Simulation summary

r2SCAN predicts that hexagonal LiZrTaNbC2S2 (space group P6_3mc) has a conventional cell volume of 221.3 Å³ and a number of formula units Z of 2.
HSEsol predicts that monoclinic CsBi4Te6 (space group C2/m) has a conventional cell volume (Z = 8) of 3181 Å³.
PBEsol predicts that TaW6 (space group C2/m) has a conventional cell volume (Z = 2) of 222.4 Å³ and a volume per atom of 15.89 Å³.
r2SCAN gives rhombohedral La2Mg16Ag (space group R3m) a conventional cell volume (hexagonal axes) of 1382 Å³, a number of atoms in the cell of 57 and a volume per atom of 24.24 Å³.
MACE-MPA-0 (machine-learned potential) gives Ti5P6 (space group Cmmm) a conventional cell volume of 340.0 Å³ and a number of atoms in the cell of 22.
r2SCAN predicts that trigonal BaAc2Al2TiO9 (space group P3m1) has a conventional cell volume (Z = 1) of 178.9 Å³.
r2SCAN predicts that trigonal ordered Cd0.5Hg0.5S (space group P3m1) has a conventional cell volume (4 atoms) of 103.3 Å³ and a volume per atom of 25.82 Å³.
r2SCAN predicts that orthorhombic LaYW2N6 (space group Amm2) has a conventional cell volume of 289.6 Å³, a number of atoms in the cell of 20 and a volume per atom of 14.48 Å³.
rev-vdW-DF2 gives Re3S3Se2Te (space group Cm) a conventional cell volume (Z = 2) of 358.8 Å³.
revPBE predicts that double perovskite Cs2NaFeCl6 (space group Fm-3m) has a conventional cell volume of 1259 Å³ and a number of atoms in the cell of 40.
r2SCAN predicts that La2Ru2GeSi (space group P4mm) has a conventional cell volume of 131.3 Å³ and a number of atoms in the cell of 6.
PET-MAD-S 1.6 (machine-learned potential) predicts that monoclinic Ga6N2As3Sb (space group Cm) has a conventional cell volume (24 atoms) of 462.6 Å³ and a volume per atom of 19.27 Å³.
r2SCAN predicts that tetragonal Sn4GeSe5 (space group I4) has a conventional cell volume of 532.2 Å³ and a number of formula units Z of 2.
PBE+U gives orthorhombic Gd3Rh3Zn8 (space group Immm) a conventional cell volume (28 atoms) of 511.0 Å³.
PET-OMat-S (machine-learned potential) gives orthorhombic Pb4CdSe5 (space group Immm) a conventional cell volume of 575.1 Å³ and a number of formula units Z of 2.
HSE06 gives monoclinic La4TaAs2Te (space group P2/m) a conventional cell volume of 244.8 Å³ and a number of formula units Z of 1.